DFT results

hexagonal PtSb (P6₃/mmc) (in the unit cell of NiSb) was studied in DFT (PBEsol), where its resistivity–mean free path product in the basal plane equals 10.49 10⁻¹⁶ Ω m² and its ρ0λ along c equals 10.58 10⁻¹⁶ Ω m².

tetragonal Ti₂NbRu₃ (P4/mmm) was studied in DFT (PBEsol), where its lowest Γ-point phonon frequency excluding acoustic modes (imaginary reported as negative) equals 105.7 1/cm.

The (110) surface of Co2PdNi (Pmmm) (8.3 Å film) was studied in DFT (PBE), where its workfunction equals 4.9 eV.

trigonal ZnMn₂O₃ (P3m1) was studied in r2SCAN meta-GGA, where its crystal density equals 4.94 g/cm3, its energy relative to competing phases equals 8 meV per atom and its E_coh equals 4.55 eV atom⁻¹.

Within DFT-LDA, monoclinic ordered Sn₀.₈₇₅Ge₀.₁₂₅O (Cm) (remark: doubtful: it relaxed to a cell whose proportions differ from the given one's by over 8%) is found to have a calculated minimum direct band gap of 1.361 eV.

SrB2 (P6/mmm) was studied in RPBE, where its volume per atom equals 14 Å³/atom.

Within r2SCAN+rVV10, B4O5S (P1) is found to have a crystal density of 2.07 g/cm3, an energy relative to competing phases of 39 meV per atom and an E_coh of 6.45 eV atom⁻¹.

Within DFT (PBEsol), rock-salt indium monotelluride is found to have a N(E) within ~0.2 eV of EF of 0.458 states/eV per atom, a mean carrier speed at the Fermi energy of 10.10 10⁵ m/s, an orientationally averaged unscreened plasma frequency of 6.895 eV and an orientation-averaged ρλ product of 11.61 10⁻¹⁶ Ω m².

Within DFT-LDA, TaVC (P3m1) is found to have a N(E) within ~0.2 eV of EF of 0.435 states/eV per atom and a mean carrier speed at the Fermi energy of 2.526 10⁵ m/s.

rhombohedral hafnium nitride chloride (R3̄m) was studied in HSE06+D3, where its volume per atom equals 16 Å³/atom.

monoclinic ordered Sr₀.₅Ca₀.₅TeO₃ (P2₁/m) was studied in DD-r2SCANH with spin-orbit coupling, where its calculated E_gap equals 5.7 eV.

An isolated sheet of trigonal PbTiCl₃I₃ (P3) (1L) was studied in PET-OMat-S+D3(BJ) (machine-learned potential), where its energy of cleavage equals 0.2 J/m^2.

Within r2SCAN+D4, monoclinic ordered Ge₀.₅Si₀.₅H₃Br (Cm) is found to have a crystal density of 2.51 g/cm3 and an energy relative to competing phases of 52 meV per atom.

Ga2AlP3 (I-4m2) was studied in PET-OMAD-S (machine-learned potential), where its bulk modulus B0 equals 80 GPa.

trigonal InB₂P₂As (P3m1) was studied in PET-OMat-S (machine-learned potential), where its lowest Γ-point phonon frequency excluding acoustic modes (imaginary reported as negative) equals 74.63 1/cm.

trigonal lithium hexafluorosilicate (P3̄1m) was studied in r2SCAN meta-GGA, where its magnetic moment per atom equals 0.0 μB per atom.

Within DFT (PBE), cubic Sc₃Cu₄Sn₄ (P4̄3m) is found to have a crystal density of 5.99 g/cm3, an energy relative to competing phases of 133 meV per atom, an E_coh of 3.87 eV atom⁻¹ and an electronic density of states at the Fermi level N(EF) of 0.38 per eV per atom.

gamma-titanium aluminide (P4/mmm) (ε_biax = -1.5% in the (001) plane) was studied in DFT (PBEsol), where its resistivity–mean free path product in the basal plane equals 7.718 10⁻¹⁶ Ω m², its ρ0λ along c equals 9.605 10⁻¹⁶ Ω m², its strain energy equals 4.028 meV per atom and its average in-plane stress (tensile positive) equals -2.824 GPa.

Within DFT (PBE), tetragonal HfZrCSi (P4/mmm) (remark: doubtful: it includes the strain energy of another functional's geometry) is found to have a heat of formation of -0.4 eV atom⁻¹.

Within DFT (PBE), MoFeCo (Cmcm) is found to have a volume per atom of 12 Å³/atom.

trigonal ZnSnPo₂ (P3m1) was studied in r2SCAN+rVV10, where its volume per atom equals 34 Å³/atom.

Within r2SCAN meta-GGA, Zr2N (P42/mnm) is found to have a lowest Drude plasma frequency in any crystal direction of 3.10 eV, a plasma frequency maximized over polarization directions of 5.31 eV, a vF (rms) of 4.81 10⁵ m/s, a ρλ figure of merit of 15.3 10⁻¹⁶ Ω m², a ρ0λ along the optimal transport axis of 8.7 10⁻¹⁶ Ω m² and a ρλ along the worst axis of 24.6 10⁻¹⁶ Ω m².

Within DFT (PBEsol), cubic ordered Zr₀.₇₅Ti₀.₂₅NiSn (P4̄3m) is found to have an electron effective mass of 0.56 m_0.

Within DFT (PBEsol), tetragonal Ba₂SnTe₄ (I4/mmm) (in the unit cell of Ba₂TiTe₄) is found to have a calculated E_gap of 0.0 eV.